Computed values

Within r2SCAN+rVV10, Cs2TcBr2Cl4 (No. 12) is found to have a heat of formation of -1.62 eV/atom.
Ca2Ag2Sn (C2/c) was studied in DFT (r2SCAN), where its heat of formation equals -0.49 eV/atom.
Within DFT-PBEsol, Sr2CaMgPb2 (No. 26) (1 + 1 superlattice) is found to have a heat of formation of -0.56 eV/atom.
MgAg2Au5 (I4/mmm) was studied in DFT (r2SCAN), where its heat of formation equals -0.24 eV/atom.
Within DFT (r2SCAN), GdNiPd3In (No. 160) (remark: doubtful: it includes the strain energy of another functional's geometry) is found to have a heat of formation of -0.59 eV/atom.
Within r2SCAN+U, CsPuBr2Cl6 (No. 2) is found to have a heat of formation of -1.47 eV/atom.
Within DFT (r2SCAN), Ba4In3Ge (No. 25) is found to have a heat of formation of -0.59 eV/atom.
Within DFT-PBEsol, TaPt8 (I4/mmm) is found to have a heat of formation of -0.42 eV/atom.
Within r2SCAN+U+rVV10, Mn2BrCl4 (No. 43) is found to have a heat of formation of -1.27 eV/atom.
C8H14N4S (P-1) was studied in r2SCAN+rVV10, where its heat of formation equals -0.07 eV/atom.
MgCoMnF6 (No. 163) was studied in r2SCAN+U, where its heat of formation equals -3.04 eV/atom.
Within SevenNet-l3i5 (machine-learned potential), MgZn3S3Se (R3m) is found to have a heat of formation of -0.93 eV/atom.
Cs3Pd6Tl2Pb2Sn2 (P-3m1) was studied in r2SCAN+rVV10, where its heat of formation equals -0.29 eV/atom.
Sr2CdP2 (No. 36) was studied in hybrid DFT (HSE06), where its heat of formation equals -1.02 eV/atom.
Cs2YF5 (No. 123) was studied in DFT (r2SCAN), where its heat of formation equals -3.67 eV/atom.
MnNbP2O6 (No. 2) was studied in r2SCAN+U+rVV10, where its heat of formation equals -2.33 eV/atom.
SnBiTe3 (No. 11) was studied in rev-vdW-DF2, where its heat of formation equals -0.21 eV/atom.
Within DFT (r2SCAN), Er2Pd2In (P4/mbm) is found to have a heat of formation of -0.96 eV/atom.
Pd4Cu3Sb (No. 51) was studied in DFT (r2SCAN), where its heat of formation equals -0.24 eV/atom.
Ca3BeGe6 (Pm) was studied in hybrid DFT (HSE06), where its heat of formation equals -0.21 eV/atom.
BaAs (No. 187) was studied in DFT (LDA) (remark: doubtful: it includes the strain energy of another functional's geometry), where its heat of formation equals -1.01 eV/atom.
Within optPBE-vdW, BaHfTa2O8 (No. 164) is found to have a heat of formation of -3.25 eV/atom.
Within DFT (r2SCAN), Hf3ZnIn2 (No. 123) is found to have a heat of formation of -0.23 eV/atom.
Within DFT (r2SCAN), La8CoRh2Cu (No. 10) is found to have a heat of formation of -0.27 eV/atom.
Within DFT (r2SCAN), Y2FeRuSi2 (No. 115) is found to have a heat of formation of -0.69 eV/atom.
Within DFT (r2SCAN), Ni2AuAl (No. 123) is found to have a heat of formation of -0.32 eV/atom.
Within hybrid DFT (HSE06), PbZn3S3Te (No. 156) is found to have a heat of formation of -0.65 eV/atom.
Within r2SCAN+rVV10, Zn2Ge2SbP3 (No. 5) is found to have a heat of formation of -0.17 eV/atom.
ZrV4S8 (No. 194) was studied in DFT (r2SCAN), where its heat of formation equals -1.26 eV/atom.
Within rev-vdW-DF2, Ta3Te2 (No. 139) (remark: doubtful: it includes the strain energy of another functional's geometry) is found to have a heat of formation of -0.18 eV/atom.
Au2Sn2O3 (No. 129) was studied in r2SCAN+rVV10, where its heat of formation equals -1.02 eV/atom.
Ba2CaReO6 (No. 87) was studied in SCAN+rVV10, where its heat of formation equals -2.82 eV/atom.